Simulation summary

crystal & symmetry & theory & E_above_hull [meV/atom] & cohesive energy E$_c$ [eV atom⁻¹] & total DOS at the Fermi energy [per eV per atom] & γ$_{band}$ [mJ/(mol K²)] & D$_{calc}$ [g/cm³] \\
\hline
Sc8RhPd2 & C2/m & r2SCAN & 19 & 4.72 & 0.87 & 22.5 & 4.91 \\